formula & space group & functional & result \\
\hline
Pd$_{2}$HfO$_{6}$ & P-3m1, No. 164 & DFT (r2SCAN) & total magnetic moment 0.00 μB/formula unit \\
Mg$_{3}$Ta$_{2}$Mo$_{2}$Si$_{2}$N$_{10}$ & P-3m1, No. 164 & DFT (r2SCAN) & total spin moment per formula unit 0.00 μB \\